When HgInAs in C2/m, no. 12 is calculated with GGA-PBEsol, the cell volume V is 278.3 Å³, the number of atoms in the cell is 12 and the volume per atom is 23.19 Å³.

We ran r²SCAN+U on In11W12BO48 in Cmm2 and found that its cell volume V (144 atoms) is 1732 Å³ and its volume per atom is 12.03 Å³.

We ran MACE-MPA-0 (machine-learned potential) on Cu2CoAg in Pmmm and found that its cell volume V is 53.20 Å³ and its number of formula units Z is 1.

We ran GGA-PBEsol on TiV6Mn2 in C2/m, no. 12 and found that its cell volume V (18 atoms) is 225.7 Å³ and its volume per atom is 12.54 Å³.